DFT (PBEsol) gives A15 IrMo₃ a unit cell volume (8 atoms) of 120.6 Å³.
r2SCAN+rVV10 predicts that Pd2AuTe6 (P-31m) has a volume of the conventional unit cell of 223.9 Å³ and a number of atoms in the cell of 9.
r2SCAN meta-GGA gives BaHf₃O₉Sr₂ (P3̄m1) a unit cell volume (15 atoms) of 212.6 Å³.
r2SCAN meta-GGA predicts that Sr2Pt4Zn3Sb (P-4m2) has a volume of the unit cell of 203.1 Å³ and a number of atoms in the cell of 10.